First-principles data

According to r2SCAN, HfW3O8 (Pm) (no spin) has a modulus of rigidity (G) of 111 GPa and a Young's modulus of elasticity of 284 GPa.
According to r2SCAN, InAu2Gd2 (P4/mbm) has a modulus of rigidity (G) of 34 GPa and a Young's modulus of elasticity of 90 GPa.
According to PBE, Ir7V2 (Cmmm) has a modulus of rigidity (G) of 210.7 GPa and a Young's modulus of elasticity of 519 GPa.
At the r2SCAN level, MoMg3Li5O8F (R3) shows a modulus of rigidity (G) of 59 GPa and a Young's modulus of elasticity of 146 GPa.
According to r2SCAN+rVV10, AlCo2TlO6 (C2/m) has a modulus of rigidity (G) of 69 GPa and a Young's modulus of elasticity of 177 GPa.
At the r2SCAN level, CuLi2Ge (F-43m) shows a modulus of rigidity (G) of 46 GPa and a Young's modulus of elasticity of 113 GPa.
At the r2SCAN level, HfLi2As2 (P-3m1) shows a modulus of rigidity (G) of 49 GPa and a Young's modulus of elasticity of 117 GPa.
At the r2SCAN level, SnInIr (F-43m) shows a modulus of rigidity (G) of 37 GPa and a Young's modulus of elasticity of 101 GPa.
According to PBE, Ir4TmB4 (P4_2/nmc) has a modulus of rigidity (G) of 94.9 GPa and a Young's modulus of elasticity of 254 GPa.
According to r2SCAN, NiWN2 (P63/mmc) has a modulus of rigidity (G) of 163.3 GPa and a Young's modulus of elasticity of 415 GPa.
According to r2SCAN+rVV10, Ni3Hf3Sb4 (I-43d) has a modulus of rigidity (G) of 75 GPa and a Young's modulus of elasticity of 190 GPa.
According to r2SCAN, ReVTa2 (Fm-3m) (spin polarisation off) has a modulus of rigidity (G) of 79 GPa and a Young's modulus of elasticity of 215 GPa.